Computed values

rhombohedral CdI2 (cadmium iodide) [R-3m, no. 166]; r2SCAN+rVV10; conventional cell volume (hexagonal axes): 646.0 Å³; number of formula units Z: 6; volume per atom: 35.89 Å³